Computed values

YCu3AsP in P3m1, no. 156, 1/1 SL by PET-MAD-S 1.6 (machine-learned potential) → average volume per atom 15.5 Å³ per atom
AlCrSe3 in P2_1/m, no. 11 by r²SCAN+rVV10 → average volume per atom 23.5 Å³ per atom
Mg3ZnSeS2Te in C2 by hybrid DFT (HSE06) → average volume per atom 25.1 Å³ per atom
BaPt2Ga in P6_3/mmc, no. 194 by DFT (r2SCAN) → average volume per atom 23.8 Å³ per atom